According to at 0 K, r2SCAN, vanadium dioxyfluoride (VO2F) [Cc] has a largest clamped Pockels coefficient r of 26.18 pm/V, a clamped n³r in the best direction of 253.5 pm/V and a largest clamped n³r over the permittivity along the field of 24.95 pm/V. At the at 0 K, r2SCAN+rVV10 level, cadmium hydroxychloride (Cd(OH)Cl) [P63mc] shows a largest clamped Pockels coefficient r of 5.77 pm/V, a largest clamped n³r of 33.8 pm/V and a clamped n³r over the permittivity along the field in the best direction of 5.65 pm/V. At the at 0 K, r2SCAN+rVV10 level, RbLiMg2Te3 [P3m1] shows a largest clamped Pockels coefficient r of 0.83 pm/V, a clamped n³r in the best direction of 8.2 pm/V and a largest clamped n³r over the permittivity along the field of 0.87 pm/V. At the at 0 K, r2SCAN level, CsTa2HO5 [I41md] shows a largest clamped Pockels coefficient r of 25.44 pm/V, a clamped n³r in the best direction of 230.3 pm/V and a largest clamped n³r over the permittivity along the field of 6.11 pm/V.